DFT results

| crystal | symmetry | system | theory | remark | result |
|---|---|---|---|---|---|
| ordered In₀.₈₇₅Ga₀.₁₂₅ | Fm3̄m, #225 | - | r²SCAN | - | plasma frequency 9.85 eV; rms Fermi velocity 14.8 ×10⁵ m/s; resistivity times mean free path 7.91 ×10⁻¹⁶ Ω m² |
| CuCr4VSe8 | F-43m | - | HSE | - | calculated band gap 0.94 eV |
| Cd4MgZnSe4Te2 | Pmm2 | at 3 GPa | GGA-PBEsol | - | elastic Debye temperature 176.4 K |
| MnTaMoIr | P4/nmm | - | r²SCAN | doubtful | net moment 0.77 μB per atom |
| Pb₆PoSe₅ | C2/m, #12 | - | r2SCAN+rVV10 | - | electrons per atom (filled shells, Pb 6s) 1.9; band centre from the valence band top (filled shells, Pb 6s) -7.69 eV; electrons per atom (filled shells, Pb 6p) 1.6; electrons per atom (filled shells, Po 6p) 4.3; band centre from the valence band top (filled shells, Po 6p) -2.02 eV; electrons per atom (filled shells, Se 4p) 4.6 |
| AuTa₄ | Fmmm, #69 | (001) plane strained biaxially by -0.8% | GGA-PBEsol | - | volume 17.3 Å³ per atom |
| Fe₃MnTa₂(213̄0) slab | P6₃/mmc, #194 | - | r²SCAN | - | surface energy 2.90 J/m² |
| hexagonal LiKSO₄ | - | - | HSE | - | calculated band gap 7.28 eV |